First-principles data

CaAgScS$_{3}$ (P2$_{1}$/m, no. 11) / r²SCAN / elastic tensor component C$_{44}$: 36.2 GPa / elastic tensor component C$_{55}$: 27.0 GPa / elastic tensor component C$_{66}$: 33.7 GPa / elastic tensor component C$_{15}$: -1.9 GPa / elastic tensor component C$_{25}$: 5.6 GPa / elastic tensor component C$_{35}$: 13.1 GPa